Simulation summary

## WTa4Nb2 (space group Cm, #8)
PET-MAD-S 1.6 (machine-learned potential) results
cell volume V: 249.2 Å³
number of atoms in the cell: 14

## YAgCuSi2 (space group I-4m2)
MS2 results
cell volume V (10 atoms): 168.3 Å³

## MgRh6Ge3P (space group P-6m2, #187)
r2SCAN results
cell volume V (11 atoms): 161.6 Å³

## La6Co2Pd (space group P-31m, #162)
SOGGA results
cell volume V: 265.9 Å³
number of formula units Z: 1
volume per atom: 29.55 Å³

## Ti4Nb4Mo (space group I4/mmm, #139)
r2SCAN results
cell volume V: 311.2 Å³
number of formula units Z: 2
volume per atom: 17.29 Å³

## Zn3Al2S6 (space group R3, #146)
HSE06 results
cell volume V (hexagonal axes, 33 atoms): 695.0 Å³

## In4NPAs2 (space group Amm2)
r2SCAN results
cell volume V: 386.7 Å³
number of atoms in the cell: 16

## ordered Sn0.5Si0.5O2 (space group I-4, #82)
r2SCAN results
cell volume V (12 atoms): 214.5 Å³